Formula; Symmetry; Case; Method; Formation enthalpy [eV atom⁻¹]
Tb3CuGeO7; P63; -; DFT-r2SCAN; -2.9
zirconium monosulfide; P4/nmm; -; DFT (LDA); -1.8
SnIrDy; P-62m; -; DFT-r2SCAN; -0.9
NiFeF6; P-1; -; r2SCAN+U; -2.2
brownmillerite In₂Sr₂O₅; -; -; DFT-r2SCAN; -2.4
Ru₂AlTa; P4/mmm; -; DFT-PBEsol; -0.7
pyrite-type silicon diphosphide; Pa-3; NSP calculation; DFT-r2SCAN; -0.1
SnAs₂O₆; P-31m; -; DFT-HSE06; -1.2
MnNiTl₂O₆; R-3; -; r2SCAN+U; -1.2
Sc₂B; R-3m; -; DFT (LDA); -0.4
Al₃TiY₂; R-3m; -; DFT-r2SCAN; -0.5
Na₃AsO₂S₂; Cm; -; r2SCAN+rVV10; -1.4